Computed values

Q: What does r2SCAN meta-GGA give for MgZrZn6 (Amm2)?
A: The E_hull is 57 meV per atom, the cohesive energy is 2.21 eV per atom, the DOS at the Fermi level is 0.32 per eV per atom, the γ_band is 6.08 mJ/(mol K²) and the D_calc is 6.60 g/cc.